Compound & Space group & System & Method & Remark & Result \\
\hline
Ge1 In1 Li1 S4 & #82 & - & PBEsol+D3 & doubtful & orientationally averaged effective hole mass (harmonic average) 1.406 mₑ \\
Hg1 S1 Te3 Zn3 & #38 & - & r2SCAN+rVV10 & - & orientationally averaged effective hole mass (harmonic average) 0.171 mₑ \\
Sn5SiN8 & R-3m & - & GGA-PBEsol & - & orientationally averaged effective hole mass (harmonic average) 0.786 mₑ \\
Be1 Hg2 Mg1 Te4 & #121 & - & EV93 & - & orientationally averaged effective hole mass (harmonic average) 0.217 mₑ \\
C$_2$H$_6$Cl$_5$TaTe & #36 & - & r2SCAN+D3(BJ) & - & orientationally averaged effective hole mass (harmonic average) 1.798 mₑ \\
Br2 Cl2 Li1 Mn1 Na1 & #6 & - & r2SCAN meta-GGA & doubtful & orientationally averaged effective hole mass (harmonic average) 2.434 mₑ \\
Ba3 C3 N3 Rh1 & #176 & at 8 gigapascals & GGA-PBEsol & - & orientationally averaged effective hole mass (harmonic average) 0.952 mₑ \\
Al1 Mg2 Na1 S3 Se1 & #8 & biaxial ε$_∥$ = -1%, (010) plane & HSE06 hybrid DFT & doubtful & orientationally averaged effective hole mass (harmonic average) 1.678 mₑ \\
Lu1 Mg2 O6 Sb1 & #146 & - & WC & - & orientationally averaged effective hole mass (harmonic average) 2.683 mₑ \\
Ca1 Mg5 P4 & #164 & - & GGA-PBEsol & - & orientationally averaged effective hole mass (harmonic average) 0.308 mₑ; Voigt–Reuss–Hill shear modulus 35.72 GPa; Young's modulus (Voigt–Reuss–Hill average) 89.96 GPa; C$_{11}$ 117.8 GPa; C$_{12}$ 50.49 GPa \\
BaBS3 & P1 & - & AM05 & doubtful & orientationally averaged effective hole mass (harmonic average) 1.861 mₑ \\
Al1 Cd1 Ga1 Se3 Te1 & #1 & - & MS0 & - & orientationally averaged effective hole mass (harmonic average) 0.425 mₑ \\
MgCd5S4Te2 & Cm & - & r2SCAN meta-GGA & doubtful & orientationally averaged effective hole mass (harmonic average) 0.698 mₑ \\
BAlN2 & Pca21 & +3% biaxial strain in the (001) plane, other dimensions held & DFT-LDA & - & orientationally averaged effective hole mass (harmonic average) 0.684 mₑ \\
In4 O8 Si1 & #12 & at 4 gigapascals & WC & doubtful & orientationally averaged effective hole mass (harmonic average) 3.422 mₑ \\
Rb2K2LiAgAs2 & P-1 & - & HLE16 & doubtful & orientationally averaged effective hole mass (harmonic average) 6.679 mₑ \\
Ca2 H2 O3 & #164 & uniaxial [11$\bar{2}$0] strain of +0.8% & HSE06 hybrid DFT & doubtful & orientationally averaged effective hole mass (harmonic average) 1.496 mₑ \\
BaPbZr2O6 & Amm2 & - & WC & - & orientationally averaged effective hole mass (harmonic average) 1.566 mₑ \\
Ca1 Nb1 O4 & #2 & - & r2SCAN meta-GGA & doubtful & orientationally averaged effective hole mass (harmonic average) 3.768 mₑ \\
C3 Ge2 In1 N1 Si1 & #6 & using the GaSiGe$_2$C$_3$N cell parameters & TASK & - & orientationally averaged effective hole mass (harmonic average) 0.567 mₑ \\
SeS & P1 & +2% biaxial strain in the (001) plane & rMGGAC & doubtful & orientationally averaged effective hole mass (harmonic average) 0.940 mₑ \\
H3 P1 S4 & #8 & - & rev-vdW-DF2 & - & orientationally averaged effective hole mass (harmonic average) 1.430 mₑ \\
Al1 Hf1 Mg1 O6 Sc1 & #146 & using the MgAlGaHfO$_6$ cell parameters & HSE06 hybrid DFT & doubtful & orientationally averaged effective hole mass (harmonic average) 1.198 mₑ \\
As5 Ga4 In2 P1 & #25 & - & r2SCAN meta-GGA & - & orientationally averaged effective hole mass (harmonic average) 0.116 mₑ \\